formula & space group & case & theory & result & observed \\
\hline
orthorhombic BPS₄ (boron thiophosphate) & No. 23 & evaluated at temperature T = 300 K & r2SCAN+rVV10 & median heat-carrier speed in the most thermally conductive direction 6.9 km/s; median lifetime of heat-carrying phonons along the direction of highest thermal conductivity 4.1 ps & - \\
tetragonal Al₂SnTe(101) slab & No. 122 & a half-occupied layer of Al termination above Te, from the bulk band edges & HSE06 hybrid DFT & E_vac − E_CBM 3.59 eV & - \\
Ca3MgGa2 & P4/mmm & - & r2SCAN meta-GGA & σ_abs/V for a small spherical nanoparticle in water at λ = 400–700 nm 29 μm²/μm³; σ_abs/V for a small spherical nanoparticle in water at λ = 700–1350 nm 4.9 μm²/μm³ & - \\
monoclinic Sr₃Al₂As₄ & No. 15 & external pressure of 1.5 GPa & r2SCAN meta-GGA & cell parameter a 13.43 Å; lattice constant b 10.39 Å; length of lattice vector c 6.765 Å; theoretical density 4.336 g/cm^3; average distance from each atom to its closest neighbor 2.658 Å; d_min(Sr–first shell) 3.045 Å & Sr3Al2As4 (monoclinic, C2/c) at ambient pressure: density = 4.259 g/cm³ (200 K, from X-ray cell) \\